DFT results

DFT (r2SCAN) run on Rb3NpF6 (C2) finished: formation energy = -3.4 eV per atom
DFT (r2SCAN) run on CuAuSe4 (P2/c) finished: formation energy = -0.1 eV per atom
DFT (r2SCAN) run on K2PbHgF6 (P4mm) finished: formation energy = -2.4 eV per atom
r2SCAN+SOC run on rhombohedral V2Ru3Ir3 (R-3m), 2 + 2 superlattice (remark: doubtful: it includes the strain energy of another functional's geometry) finished: formation energy = -0.3 eV per atom
DFT (r2SCAN) run on Ba2Mn3Bi2O2 (I4/mmm) finished: formation energy = -1.4 eV per atom
r2SCAN+U run on Cu2NiSiO5 (C2/m) finished: formation energy = -1.6 eV per atom
r2SCAN+rVV10 run on rhombohedral Nb4MoSe9S (R3m) finished: formation energy = -1.0 eV per atom
DFT (PBEsol) run on trigonal NaAgCdS2 (P3m1) finished: formation energy = -0.6 eV per atom
DFT (LDA) run on monoclinic ordered Hf0.25Ti0.25Zr0.5S0.5Se1.5 (Pm), 1 + 1 superlattice finished: formation energy = -1.4 eV per atom
r2SCAN+rVV10 run on orthorhombic B6As2P (Fddd) finished: formation energy = -0.2 eV per atom
PBE+U run on double perovskite barium nickel tungstate finished: formation energy = -2.5 eV per atom
DFT (r2SCAN) run on Nb0.5Ti0.5NiP (Pnma), random alloy finished: formation energy = -1.0 eV per atom